First-principles data

When Ta2S [P4/nmm] is calculated with DFT-PBE, the unit cell volume (6 atoms) is 106.8 Å³. We ran DFT-r2SCAN on triclinic TaO3H [P1, #1] and found that its unit-cell volume (20 atoms) is 222.6 Å³. We ran DFT (LDA) on cubic AuRu4Ta [F-43m, #216] and found that its unit cell volume is 354.1 Å³ and its number of formula units Z is 4. When tetragonal GaAu6Ca [P4/mmm, #123] is calculated with DFT-r2SCAN, the unit cell volume is 162.0 Å³, the number of formula units Z is 1 and the volume per atom is 20.25 Å³.